Computed values

MnRu [No. 51] by HSE → cell volume 46.99 Å³, number of formula units Z 2
Ni₁₃Rh₂O₁₆ [No. 166] by r2SCAN+U → cell volume (hexagonal axes, 93 atoms) 889.1 Å³
SrHI₃O₉ [No. 14] by vdW-DF-cx → cell volume 808.6 Å³, number of atoms in the cell 56
Sc₄CSe₂S [No. 65] by r²SCAN → cell volume (16 atoms) 287.5 Å³, volume per atom 17.97 Å³
C₁₂H₂AgCl₂N₄ [No. 13] by r2SCAN+rVV10 → cell volume (42 atoms) 525.4 Å³
SrHfO3 [R-3c] by MACE-MPA-0 (machine-learned potential) → cell volume (hexagonal axes) 418.6 Å³, number of atoms in the cell 30, volume per atom 13.95 Å³
PdPtNi₂ [No. 25] by GGA-PBE → cell volume (4 atoms) 53.37 Å³, volume per atom 13.34 Å³
La₂ZnPtO₆ [No. 148] by r²SCAN → cell volume (hexagonal axes) 375.5 Å³, number of formula units Z 3
Ag₂Hg₂PdF₁₈ [No. 147] by r2SCAN+rVV10 → cell volume (Z = 1) 311.9 Å³, volume per atom 13.56 Å³
B2 barium oxide by revTPSS → cell volume (2 atoms) 36.04 Å³
HfSn3O8 [P2] by r²SCAN → cell volume 143.8 Å³, number of atoms in the cell 12
CdS (cadmium sulphide) [No. 186] by Stillinger-Weber (force field) → cell volume 198.7 Å³, number of formula units Z 4
KInZr₂O₆ [No. 148] by r2SCAN+rVV10 → cell volume (hexagonal axes, 30 atoms) 516.9 Å³
tetragonal platinum(II) oxide by PET-OMat-S (machine-learned potential) → cell volume (4 atoms) 52.62 Å³
ErNi₂As₂ [No. 139] by r²SCAN → cell volume 156.0 Å³, number of formula units Z 2, volume per atom 15.60 Å³
B2 MgSc by r²SCAN → cell volume (Z = 1) 46.58 Å³
ScZr3Cu4 [P4/mmm] by GGA-PBEsol → cell volume 133.7 Å³, number of atoms in the cell 8
LaInS2 [R-3m] by HSE → cell volume (hexagonal axes, 12 atoms) 348.6 Å³
AgP2F12 [P-1] by r2SCAN+D3(BJ) → cell volume 182.0 Å³, number of formula units Z 1, volume per atom 12.13 Å³
Tl₂LiAgBr₂Cl₂ [No. 25] by BEEF-vdW → cell volume (Z = 1) 248.1 Å³
MoCuAl4 [P4/mmm] by r²SCAN → cell volume 102.1 Å³, number of formula units Z 1
Rb₂KTbF₆ [No. 146] by GGA-PBEsol → cell volume (hexagonal axes) 601.8 Å³, number of atoms in the cell 30
SmVO3 [Pnma] by r2SCAN+U → cell volume (Z = 4) 232.6 Å³
BaCaTe4 [P4/nbm] by HSE → cell volume 419.9 Å³, number of formula units Z 2, volume per atom 34.99 Å³
HfSi₅C₆ [No. 6] by GFN1-xTB (tight binding) → cell volume 144.2 Å³, number of formula units Z 1, volume per atom 12.02 Å³
antiperovskite Sr₃GeO [No. 62] by HSE → cell volume 516.4 Å³, number of atoms in the cell 20
cubic perovskite PTO by PBE+rVV10L → cell volume (5 atoms) 61.80 Å³
ZnSnO2 [Cmc21] by r2SCAN+rVV10 → cell volume 246.2 Å³, number of formula units Z 4
Ca₄Zr₄Ge₇RuO₂₈ [No. 1] by r²SCAN → cell volume (Z = 1) 594.4 Å³
Ce2MnSe4 [P21] by r²SCAN → cell volume 388.2 Å³, number of formula units Z 2
MgInB₂C₂ [No. 25] by GGA-PBEsol → cell volume 69.75 Å³, number of formula units Z 1
LaAgAs [No. 194] by r²SCAN → cell volume 143.6 Å³, number of atoms in the cell 6